Within r2SCAN, CaZnF$_4$ in I4$_1$/a is found to have an energy above the ground-state hull of 13 meV per atom, an E$_{coh}$ of 4.58 eV/atom and a D$_{calc}$ of 3.97 g/cm³.